First-principles data

Q: What does PBE+U give for AgFeCrF6 (P42nm)?
A: The cell volume V is 251.3 Å³ and the number of atoms in the cell is 18.

Q: What does HISS give for NiCu₄ (C2/m)?
A: The cell volume V (10 atoms) is 115.4 Å³.

Task: estimate the PET-OMat-S (machine-learned potential) result for TlZnLaMoO₆ (F4̄3m).
Answer: cell volume V 522.8 Å³ and number of atoms in the cell 40

Task: estimate the HSE06+D3 result for CuPt-ordered Ga2AsP (R3m).
Answer: cell volume V (hexagonal axes, 12 atoms) 250.2 Å³

Task: estimate the r2SCAN+rVV10 result for CaAt₂ (calcium astatide) (P3̄m1).
Answer: cell volume V 129.1 Å³ and number of atoms in the cell 3

Task: estimate the r2SCAN result for Ga₇AsSb₆ (I4̄m2).
Answer: cell volume V (Z = 2) 782.0 Å³ and volume per atom 27.93 Å³

Task: estimate the PET-MAD-S 1.6 (machine-learned potential) result for RaI₃Br (P1).
Answer: cell volume V 433.0 Å³ and number of formula units Z 2

Q: What does rVV10 give for TaMo₃SeS₅Te₂ (Cm)?
A: The cell volume V is 509.9 Å³, the number of atoms in the cell is 24 and the volume per atom is 21.24 Å³.

Q: What does vdW-DF3-opt2 give for TlOsOBr₄ (C2/m)?
A: The cell volume V (Z = 2) is 342.4 Å³.

Q: What does r2SCAN+rVV10 give for SnBr₂F₂ (C2/c)?
A: The cell volume V is 497.0 Å³, the number of formula units Z is 4 and the volume per atom is 24.85 Å³.

Task: estimate the r2SCAN+U result for Ba₂ScMoO₆ (I4/mmm).
Answer: cell volume V (Z = 2) 275.6 Å³ and volume per atom 13.78 Å³

Q: What does PET-MAD-S 1.6 (machine-learned potential) give for Cd3ZnSe4 (P3m1)?
A: The cell volume V is 218.4 Å³ and the number of atoms in the cell is 8.